DFT-PBEsol gives Ca3NSb [Pm-3m, No. 221] ((111) biaxial strain, ε = -2%) (remark: doubtful: the gap is so narrow that the bands may be inverted) a conduction-band effective mass of 0.11 m0.
DFT-PBE predicts that HfZr2MoO8 [P-4m2] (remark: doubtful) has a conduction-band effective mass of 1.36 m0.
DFT-PBEsol gives InNaO2 [R-3m, No. 166] a conduction-band effective mass of 0.27 m0.
DFT (LDA) predicts that Cd2S3Se2Zn3 [R3m, No. 160] has a conduction-band effective mass of 0.10 m0.
PBE+D3 gives B2Cd2O5 [P-1, No. 2] ((010) biaxial strain, ε = +1.5%) a conduction-band effective mass of 0.43 m0.
DFT (r2SCAN) gives Cs2SnI6 [Fm-3m] a conduction-band effective mass of 0.29 m0.
PW91 gives CuPt-type In0.5Ga0.5P a conduction-band effective mass of 0.06 m0. In experiments on In0.5Ga0.5P (partially ordered, R3m), the electron mass is 0.08 m_e (film, from linear shift of interface free-electron to acceptor line in GaAs/In0.5Ga0.5P heterostructure, magneto-photoluminescence).
DFT-PBE gives CSi [P3m1, No. 156] a conduction-band effective mass of 0.35 m0. Experimentally, CSi (α, wurtzite, P63mc) has an electron mass of 0.6 m_e.